Calculations on α-silver gallate with r2SCAN meta-GGA yield a unit cell volume (hexagonal axes, 12 atoms) of 143.6 Å³. Calculations on zinc-blende aluminum monophosphide with GFN1-xTB (tight binding) yield a unit cell volume of 172.0 Å³, a number of formula units Z of 4 and a volume per atom of 21.51 Å³. Calculations on P<sub>3</sub>O<sub>2</sub>I<sub>7</sub> (space group #6) with optB86b-vdW yield a unit cell volume (Z = 1) of 444.4 Å³. With r2SCAN meta-GGA, we obtain for LiCa<sub>2</sub>NS (space group #123) a unit cell volume of 87.70 Å³ and a number of atoms in the cell of 5. With r2SCAN meta-GGA, we obtain for W<sub>3</sub>Rh<sub>2</sub>Pt (space group #123) a unit cell volume (6 atoms) of 89.02 Å³ and a volume per atom of 14.84 Å³. Calculations on InGaN2 (space group P4/mmm) with MACE-MPA-0 (machine-learned potential) yield a unit cell volume of 46.11 Å³ and a number of formula units Z of 1. Calculations on Ga<sub>2</sub>Si (space group #141) with r2SCAN meta-GGA yield a unit cell volume of 408.5 Å³ and a number of formula units Z of 8. With PET-OMat-S (machine-learned potential), we obtain for TiCrN<sub>2</sub> (space group #164) a unit cell volume of 110.5 Å³ and a number of atoms in the cell of 12.